Simulation summary

Calculations on the CaMg2N2(0001)/YSF(0001) interface with r2SCAN+rVV10 yield a work of separation per unit area of 0.97 J m-2, a minimum atom–atom distance between film and substrate of 1.94 Å and an interfacial dipole of -2.12 eV. Calculations on the tetragonal BaTiO3(100)/Si(110) interface, coincidence cell 3 with r2SCAN+rVV10 yield a work of separation per unit area of 1.40 J m-2, a minimum atom–atom distance between film and substrate of 1.65 Å and an interfacial dipole of -0.527 eV. With r2SCAN+rVV10, we obtain for the Mo5Ge3(110)/AlAsO4(01-12) interface (remark: this method failed a lab check: work of separation) a work of separation per unit area of 1.78 J m-2. Calculations on the Mo2GaC(0001)/K2S(111) interface with r2SCAN+rVV10 (remark: this method failed a lab check: work of separation) yield a work of separation per unit area of 0.536 J m-2. Calculations on the Pt(001)/BeO(11−20) interface with r2SCAN+rVV10 (remark: this method failed a lab check: a work of adhesion's change between two substrates) yield an interface separation energy of 0.81 J m-2, a work of adhesion (lesser of the work of separation and twice the metal surface energy) of 0.81 J m-2 and a wetting angle of 132 degrees. With r2SCAN+rVV10, we obtain for the Cu3TaS4(110)/Sr3P4(010) interface a work of separation per unit area of 1.03 J m-2, a minimum atom–atom distance between film and substrate of 2.14 Å and an interfacial dipole of 0.86 eV. Calculations on the Ni2In3(10-10)/ZnSe(110) interface with r2SCAN+rVV10 (remark: this method failed a lab check: work of separation) yield a work of separation per unit area of 0.89 J m-2. Calculations on the NiSi(001)/Pb3O4(100) interface with r2SCAN+rVV10 (remark: this method failed a lab check: work of separation) yield a work of separation per unit area of 2.75 J m-2. Calculations on Pm-3m Ca3BiN(110) on P-421m AgYTe2(100) with r2SCAN+rVV10 yield a work of separation per unit area of 0.69 J m-2 and a minimum atom–atom distance between film and substrate of 3.28 Å. With r2SCAN+rVV10, we obtain for the Co2MnAl(110)/PdTe(10-10) interface a work of separation per unit area of 2.58 J m-2, a minimum atom–atom distance between film and substrate of 2.46 Å and a contact potential difference Φ(Co2MnAl) − Φ(PdTe) of -0.24 eV. With r2SCAN+rVV10, we obtain for the YMg(110)/ScPdSb(100) interface, coincidence cell 3 (remark: this method failed a lab check: work of separation) a work of separation per unit area of 1.92 J m-2. Calculations on the Ta3N5(001)/RbLuO2(10-14) interface with r2SCAN+rVV10 yield a work of separation per unit area of 1.41 J m-2, a minimum atom–atom distance between film and substrate of 2.00 Å and an interfacial dipole of 3.19 eV.